crystal & symmetry & method & remark & result \\
\hline
monoclinic Sc2CoRuO6 & C2/m & DFT-LDA & another spin order may be lower & net moment per formula unit 3.01 μB \\
orthorhombic TaRhGe & Pnma & r2SCAN meta-GGA & - & total spin moment 0.00 μB/formula unit \\
InCrO3 & R-3 & HSE06 hybrid DFT & - & total magnetic moment per formula unit 3.0 μB \\
monoclinic RuVO4 & P21/c & r2SCAN meta-GGA & - & net moment 0.47 μB per formula unit \\
orthorhombic Mg3Pd5O12 & Immm & r2SCAN meta-GGA & - & total spin moment 0.00 μB/formula unit \\
tetragonal VMoO5 (vanadyl molybdate) & P4/n & r2SCAN+U & - & magnetic moment per formula unit 0.00 μB \\
rhombohedral ScBe4C2N & R3m & r2SCAN meta-GGA & - & net magnetic moment 0.00 μB/formula unit \\
tetragonal Ag2CdSiTe4 & I-4 & r2SCAN meta-GGA & - & magnetic moment 0.00 μB per formula unit \\
cubic ThPtSn & F-43m & HSE06 hybrid DFT & - & total spin moment per formula unit 0.00 μB \\
monoclinic Na2Si6O13 & P21/c & r2SCAN meta-GGA & - & net moment 0.00 μB/formula unit \\
hexagonal ZrFe6Si6 & P6/mmm & DFT (PBE) & not the ground state & net magnetic moment 7.60 μB per formula unit \\
orthorhombic C20H56Br & Cmm2 & r2SCAN+rVV10 & - & net magnetic moment 0.00 μB/formula unit \\